DFT results

In the lab, La5Si3 (I4/mcm) shows a density of 5.828 g/cm³ (X-ray). When hexagonal lanthanum silicide (La₅Si₃) in P6₃/mcm, no. 193 is calculated with r²SCAN, the ΔE_hull is 31 meV per atom, the cohesive energy is 4.85 eV/atom, the density of states at the Fermi energy is 0.69 per eV per atom, the bare Sommerfeld coefficient is 12.96 mJ/(mol K²) and the mass density is 5.36 g/cm3.
When monoclinic Y-Rh-Pd compound Y₆RhPd₂ in P2₁/c, no. 14 is calculated with r²SCAN, the ΔE_hull is 55 meV per atom, the cohesive energy is 4.85 eV/atom, the density of states at the Fermi energy is 0.78 per eV per atom, the bare Sommerfeld coefficient is 16.65 mJ/(mol K²) and the mass density is 5.81 g/cm3.
When Ca2Cu3AgP4 in P-4m2 is calculated with r²SCAN, the ΔE_hull is 98 meV per atom, the cohesive energy is 3.79 eV/atom, the density of states at the Fermi energy is 0.34 per eV per atom, the bare Sommerfeld coefficient is 7.9 mJ/(mol K²) and the mass density is 5.03 g/cm3.
When tetragonal W-Mn-Ni compound WMnNi₆ in P4/mmm, no. 123 is calculated with r²SCAN, the ΔE_hull is 26 meV per atom, the cohesive energy is 5.00 eV/atom, the density of states at the Fermi energy is 0.28 per eV per atom, the bare Sommerfeld coefficient is 5.28 mJ/(mol K²), the mass density is 10.72 g/cm3 and the ΔHf (incl. SOC) is -0.106 eV/atom.
We ran r²SCAN on orthorhombic Sc₄GaGeN in Cmcm, no. 63 and found that its ΔE_hull is 59 meV per atom, its cohesive energy is 5.09 eV/atom, its density of states at the Fermi energy is 0.11 per eV per atom, its bare Sommerfeld coefficient is 1.82 mJ/(mol K²) and its mass density is 4.32 g/cm3.
We ran r2SCAN+U on monoclinic lithium nickel platinum oxide (Li₃Ni₂PtO₆) in C2/m, no. 12 and found that its ΔE_hull is 4 meV per atom, its density of states at the Fermi energy is 0.48 per eV per atom, its bare Sommerfeld coefficient is 13.6 mJ/(mol K²), its mass density is 6.56 g/cm3 and its ΔHf (incl. SOC) is -1.502 eV/atom.
Experimentally, Pd2As (P-62m) has a density of 10.33 g/cm³ (β, Fe2P type (C22), directly measured density). We ran r²SCAN on Pd2As in P-62m and found that its ΔE_hull is 14 meV per atom, its cohesive energy is 4.05 eV/atom, its density of states at the Fermi energy is 0.54 per eV per atom, its bare Sommerfeld coefficient is 3.81 mJ/(mol K²) and its mass density is 10.18 g/cm3.
We ran r²SCAN on hexagonal tantalum gold gallium carbide (Ta₄AuGaC₂) in P6̄m2, no. 187 and found that its ΔE_hull is 37 meV per atom, its cohesive energy is 7.21 eV/atom, its density of states at the Fermi energy is 0.34 per eV per atom, its bare Sommerfeld coefficient is 6.40 mJ/(mol K²), its mass density is 14.55 g/cm3 and its ΔHf (incl. SOC) is -0.551 eV/atom.
We ran r²SCAN on La5Rh15B4 in P4/mmm and found that its ΔE_hull is 33 meV per atom, its cohesive energy is 5.92 eV/atom, its density of states at the Fermi energy is 0.76 per eV per atom, its bare Sommerfeld coefficient is 43.2 mJ/(mol K²) and its mass density is 10.02 g/cm3.
When tetragonal Ti-Cu-In compound TiCu₅In₂ in P4/mmm, no. 123 is calculated with r²SCAN, the ΔE_hull is 57 meV per atom, the cohesive energy is 3.66 eV/atom, the density of states at the Fermi energy is 0.33 per eV per atom, the bare Sommerfeld coefficient is 6.16 mJ/(mol K²) and the mass density is 8.52 g/cm3.
We ran r²SCAN on Mg4PdAg2 in R-3m and found that its ΔE_hull is 51 meV per atom, its cohesive energy is 2.68 eV/atom, its density of states at the Fermi energy is 0.36 per eV per atom, its bare Sommerfeld coefficient is 5.95 mJ/(mol K²) and its mass density is 5.20 g/cm3.
We ran r2SCAN+rVV10 on La4Ni3Bi8 in P-4m2 and found that its ΔE_hull is 18 meV per atom, its cohesive energy is 4.16 eV/atom, its density of states at the Fermi energy is 0.62 per eV per atom, its bare Sommerfeld coefficient is 22.1 mJ/(mol K²), its mass density is 9.69 g/cm3 and its ΔHf (incl. SOC) is -0.677 eV/atom.